Computed values

## LaOSbZn (No. 129), substitutional lithium on the zinc site (Li_{Zn})
DD-RSH-CAM results
(0/-) level relative to the valence band maximum: 0.01 eV
(0/-) level's depth below the conduction band minimum: 0.78 eV

## rhombohedral aluminum carbide (No. 166), interstitial hydrogen atom (H_{i})
r2SCAN with HSE06 band edges results
(+/-) level relative to the valence band maximum: 1.45 eV
(+/-) level's depth below the conduction band minimum: 0.71 eV